First-principles data

orthorhombic Na3PtH4 (sodium platinum hydride) (Cmcm) was studied in r2SCAN meta-GGA, where its vibrational entropy S_vib at T = 50 K equals 25.6 J/(mol K), its vibrational entropy S_vib at T = 100 K equals 70.4 J/(mol K), its vibrational entropy S_vib at T = 200 K equals 139.2 J/(mol K), its vibrational entropy S_vib at T = 298 K equals 188.0 J/(mol K), its vibrational entropy S_vib at T = 600 K equals 290.4 J/(mol K) and its vibrational entropy S_vib at T = 1000 K equals 377.6 J/(mol K).
hexagonal InAl11O17 (indium aluminum oxide) (P63/mmc) was studied in r²SCAN, quasi-harmonic to first order, at constant pressure, with the electrons' part, if any, where its r2SCAN-calculated heat capacity Cp at 300 K equals 476 J/(mol K).
tetragonal La2IrGa8 intermetallic (P4/mmm) was studied in r2SCAN meta-GGA, where its formation energy relative to the convex hull equals 120 meV per atom, its cohesive energy E_c equals 3.97 eV atom⁻¹, its density of states at the Fermi level equals 0.34 per eV per atom, its unrenormalised electronic heat capacity coefficient equals 8.9 mJ/(mol K²), its mass density equals 7.60 g/cm3 and its formation energy per atom including spin-orbit coupling equals -0.542 eV atom⁻¹.
Within first-order quasi-harmonic phonons in HSE06 (with r²SCAN's k-mesh correction), cubic GeSi7 (P-43m) is found to have an α_L (directional avg., 300 K, HSE06) of 3.0 ppm/K, an average linear CTE (300–1000 K, HSE06) of 3.9 ppm/K, an average Grüneisen parameter at 300 K (HSE06) of 0.51, an isochoric temperature derivative of pressure at 300 K from the HSE06 hybrid functional of 0.83 MPa/K, a K_R (300 K, HSE06) of 93.3 GPa and a C_p(300 K) from HSE06 of 160.8 J/(mol K).
SrIrGa4 (Cmcm) was studied in r2SCAN meta-GGA, where its formation energy relative to the convex hull equals 83 meV per atom, its cohesive energy E_c equals 3.87 eV atom⁻¹, its density of states at the Fermi level equals 0.38 per eV per atom, its unrenormalised electronic heat capacity coefficient equals 5.40 mJ/(mol K²), its mass density equals 7.93 g/cm3 and its formation energy per atom including spin-orbit coupling equals -0.483 eV atom⁻¹.
hexagonal BaSn3O4 (barium tin oxide) (P-62c) (temperature: 300) was studied in PET-MAD, anharmonic (SCPH), at 300 K, on a structure that the potential relaxed and DFT didn't, where its volume at 300 K from SCPH with a machine-learned potential equals 19.63 Å³/atom and its SCPH vibrational entropy S_vib at 300 K (MLIP) equals 229.6 J/(mol K).
Within r2SCAN meta-GGA, cubic Sc2RuCo intermetallic (Fm-3m) is found to have a lowest q = 0 optical phonon frequency ν_opt (minus sign if imaginary) of 182.8 cm-1, an α_V/3 (300 K) of 8.650 ppm/K, a mode-averaged Grüneisen parameter at T = 300 K of 1.471, a C_p(300 K) of 94.96 J/(mol K) and a standard entropy at 298.15 K of 116.96 J/(mol K).
InZr4N2S (P-6m2) was studied in r2SCAN meta-GGA, where its formation energy relative to the convex hull equals 44 meV per atom, its cohesive energy E_c equals 6.23 eV atom⁻¹, its density of states at the Fermi level equals 0.38 per eV per atom, its unrenormalised electronic heat capacity coefficient equals 7.20 mJ/(mol K²) and its mass density equals 6.89 g/cm3.